Computed values

With r2SCAN, we obtain for Sc<sub>2</sub>Pd<sub>3</sub>Ag<sub>3</sub> (space group P6<sub>3</sub>/mmc, no. 194) a modulus of elasticity in shear of 40.0 GPa, an elastic modulus of 109 GPa, a Poisson coefficient of 0.36, a density of 9.10 g/cm³, an incompressibility K of 129 GPa and a universal anisotropic index of 0.35. Calculations on CoPd<sub>2</sub>(001) surface (space group C2/m, no. 12) (t<sub>film</sub> = 17.8 Å) with r2SCAN yield a magnetic moment of 0.92 μB/atom. With PBEsol, we obtain for MoRhCu<sub>4</sub> (space group F-43m, no. 216) a ΔH<sub>f</sub> of 0.11 eV per atom. Calculations on a neutral Ir vacancy (site 1 of 4) in W2Ir9Pt (space group P4/mmm) (48-atom cell) with HISS yield a DOS near E<sub>F</sub> (about ±0.4 eV) of 0.414 states/eV per atom. With r2SCAN, we obtain for L10 MnPd (T/K = 300) (remark: metallic, and in good metals electrons carry most of the heat; the lattice part leaves out scattering by electrons, so may be too high) an electronic thermal conductivity at 300 K from the Wiedemann–Franz law (PBEsol) of 61 W/(m·K), an a-axis phonon thermal conductivity κ<sub>ph</sub> of 14 W/(m·K), a κ<sub>L</sub>,b of 14 W/(m·K) and a κ<sub>L</sub> along c of 12 W/(m·K). With HSE06, we obtain for Si replacing Sc in amorphous Sc<sub>40</sub>O<sub>60</sub> (remark: this method failed its lab check; a learned potential made the glass) a standard deviation of the thermodynamic transition level ε(+1/-1) with respect to the VBM, over sites of 0.16 eV. Calculations on RbY(SeO3)2 (space group Pnma) with r2SCAN yield a maximum phonon frequency of 885 cm^-1, a frequency of the uppermost LO branch as q → 0 of 885 cm^-1, an average phonon wavenumber of 324 cm^-1, a Debye characteristic temperature from the first moment of the phonon spectrum of 621 K, a maximum phonon gap width Δω<sub>max</sub> of 217 cm^-1 and a zero-point vibrational energy of 60.2 meV/atom. With r2SCAN+rVV10, we obtain for SrSn<sub>2</sub>Bi (space group P4/mmm, no. 123) an unscreened intraband plasma energy of 7.01 eV, a minimum unscreened plasma energy over polarizations of 6.38 eV, a lowest plasmon excitation energy of 12.50 eV, a LSPR quality factor −ε′/ε″ (λ = 633 nm) of 1.3, a percentage of solar radiation absorbed by an opaque slab of 20 % and a daylight transmittance of a 10 nm film of 22 %. Calculations on BiUTe (space group P4/nmm) with r2SCAN+rVV10 yield a volume per atom of 30.6 Å³ per atom. Calculations on UCs2Te4 (space group I4/mmm, no. 139) with HSE06 yield a calculated energy gap of 0.00 eV. Calculations on Pd<sub>8</sub>Au<sub>2</sub>Ge (space group C2/m, no. 12) with r2SCAN yield a ρλ along the worst axis of 22.5 ×10⁻¹⁶ Ω m². Calculations on Be<sub>4</sub>ZnSe<sub>5</sub> (space group R3m, no. 160) with PBEsol yield an ε(0) of 8.3. Calculations on C<sub>24</sub>H<sub>22</sub>ClNO<sub>3</sub> (space group P1, no. 1) with r2SCAN+rVV10 yield a nearest-neighbour H–N distance of 1.02 Å, a nearest-neighbour C–H distance of 1.08 Å, a nearest-neighbour C–O distance of 1.21 Å, a NN C–C separation of 1.35 Å and a nearest-neighbour C–Cl distance of 1.74 Å. Calculations on pyroxene SrMnGe<sub>2</sub>O<sub>6</sub> (T/K = 600) with r2SCAN+U yield a median phonon mean free path for heat conduction of 14 nm, a median group velocity v<sub>g</sub> of the heat carriers of 2.9 km/s and a median lifetime of heat-carrying phonons of 4.7 ps. In experiments on SiC (phase not stated), the defect level above the valence band is 0.6 eV (for Be, Hall mobility, acceptor, one of two levels of double acceptor, simplified analysis, Hall measurements) and the defect level above the valence band is 0.42 eV (for Be, Hall mobility, acceptor, one of two levels of double acceptor, simplified analysis, Hall measurements). Calculations on Be replacing Si in 3C-SiC with r2SCAN with HSE06 band edges (remark: further charges may be stable) yield a (-1/-2) charge transition level above the VBM of 1.44 eV and a (-1/-2) charge transition level below the CBM of 0.79 eV. With r2SCAN, we obtain for Ra4La2RuSbO12 (space group R-3m) a ΔH<sub>f</sub> of -2.71 eV per atom. Calculations on MnPd<sub>2</sub>Cu<sub>2</sub>Au (space group Pmc2<sub>1</sub>, no. 26) with r2SCAN yield a Mn-site μ<sub>spin</sub> magnitude (incl. SOC) of 4.10 μ_B. Calculations on the Na interstitial in Bi<sub>2</sub>Ti<sub>2</sub>O<sub>7</sub> (space group Ima2, no. 46) with the study of a defect (r2SCAN, against HSE06's band edges, with one trapped carrier's self-interaction removed) yield a defect formation energy for a midgap Fermi level, minimized over the allowed atomic chemical potentials of 1.20 eV and an interstitial incorporation energy of sodium from its elemental phase, with the Fermi level at the centre of the band gap of -0.83 eV. Calculations on a vertical HfSSe/Mo<sub>0.25</sub>W<sub>0.75</sub>Te<sub>2</sub> heterostructure of monolayers with r2SCAN+rVV10 with HSE06 band edges (remark: unreliable, as it has next to no gap; this method failed a lab check: barrier for holes) yield a valence band lineup (Mo<sub>0.25</sub>W<sub>0.75</sub>Te<sub>2</sub> measured from HfSSe) of 1.27 eV. With PET-MAD-S 1.6 (machine-learned potential), we obtain for TaNb<sub>2</sub>RuN<sub>4</sub> (space group P3m1, no. 156) a volume per atom of 10.8 Å³ per atom. With r2SCAN+rVV10, we obtain for a film of titanium dioxide (101) [I4<sub>1</sub>/amd] on dicalcium germanide (011) [Pnma] a W<sub>sep</sub> of 1.90 J/m² and a minimum atom–atom distance between film and substrate of 2.18 Å. Calculations on BaSn3S6 (space group P21/m) with r2SCAN+rVV10 (remark: without LO-TO splitting) yield a highest optical phonon frequency at Γ of 341 cm^-1. With r2SCAN+rVV10, we obtain for Sr<sub>2</sub>YScSe<sub>4</sub> (space group P2/m, no. 10) a DOS at the Fermi level of 0.44 per eV per atom. With r2SCAN, we obtain for KCuThS<sub>3</sub> (space group Cmcm, no. 63) a volume per atom of 25.1 Å³ per atom. With r2SCAN, we obtain for KSmP<sub>4</sub>O<sub>12</sub>(010) surface (space group C2/c, no. 15) (terminated by 2 O, with 2 O beneath, from the bulk band edges) (remark: 4f levels left out) a surface electron affinity of 1.61 eV. With HISS, we obtain for TaW<sub>2</sub>Ru (space group C2/m, no. 12) a calculated energy gap of 0.00 eV. Calculations on YZrTi<sub>2</sub>P<sub>2</sub> (space group I4mm, no. 107) with HSE12s yield a volume per atom of 17.5 Å³ per atom. Calculations on Cr replacing Zn in ordered RbZnAs<sub>0.5</sub>P<sub>0.5</sub> (space group P-6m2, no. 187) (1c site (1/3, 2/3, 0)) with r2SCAN+rVV10 with HSE06 band edges (remark: further charges may be stable) yield a PL FWHM (300 K, hole capture, initial charge -1) of 0.24 eV. With r2SCAN, we obtain for Sc2Pt2GeSi3 (space group Cm) a single-crystal elastic constant C11 of 228 GPa, a single-crystal elastic constant C12 of 85.7 GPa, a single-crystal elastic constant C13 of 80.7 GPa, a single-crystal elastic constant C22 of 260 GPa, a single-crystal elastic constant C23 of 114 GPa and a single-crystal elastic constant C33 of 199 GPa. With r2SCAN, we obtain for YScMg (space group I4mm) a volume dependence of the magnetic moment, ∂ln m/∂ln V of 0.01 and an incompressibility K of 46.2 GPa. With r2SCAN, we obtain for the interface between bismuth and a-ZrO<sub>2</sub> (remark: a learned potential made the glass; this method failed a lab check: effective work function on HfO₂) an EWF of 4.353 eV. With r2SCAN, we obtain for Na(H<sub>3</sub>PO<sub>4</sub>)(H<sub>2</sub>PO<sub>4</sub>) (space group P2<sub>1</sub>/c, no. 14) a Pugh's ratio B/G of 2.63, a longitudinal elastic wave velocity (v<sub>l</sub>) of 4.63 km/s, a transverse elastic wave velocity v<sub>t</sub> of 2.33 km/s, a Debye velocity of 2.61 km/s, a Debye temperature of 352 K and a κ<sub>min</sub> of 1.1 W/(m·K).